## CoNi3Cu2 [P3m1]
r2SCAN meta-GGA results
unit-cell volume: 64.89 Å³
number of formula units Z: 1

## Nb2Sn [Cmmm]
r2SCAN meta-GGA results
unit-cell volume (12 atoms): 228.3 Å³